According to DFT (PBEsol), CsNbI6 (R-3m) has a lowest optical phonon at the zone centre (negative if imaginary) of -26.01 cm⁻¹.

At the DFT (r2SCAN) level, BaMg<sub>6</sub>In<sub>2</sub> intermetallic (P4/mmm, tetragonal) shows a reflectance (450 nm) of 69 %, a reflectance (550 nm) of 69 %, a reflectance (633 nm) of 72 % and a reflectance (650 nm) of 72 %.

According to DFT (r2SCAN), Al<sub>3</sub>PtRhNiZr<sub>3</sub> (P-6, hexagonal) has a plasma frequency of 3.17 eV, a rms Fermi velocity of 3.64 ×10⁵ m/s, a resistivity times mean free path of 23.5 ×10⁻¹⁶ Ω m², a lowest plasma frequency of 1.15 eV, a highest plasma frequency of 5.25 eV and a resistivity times mean free path along best axis of 9.29 ×10⁻¹⁶ Ω m².

At the r2SCAN+U+rVV10 level, rubidium copper manganese chloride (Rb<sub>2</sub>Cu<sub>2</sub>MnCl<sub>6</sub>) (C2/m, monoclinic) shows a mean Bader basin volume (Rb) of 28.0 Å³, a mean Bader basin volume (Cu) of 14.9 Å³, a mean Bader basin volume (Mn) of 11.2 Å³ and a mean Bader basin volume (Cl) of 29.8 Å³.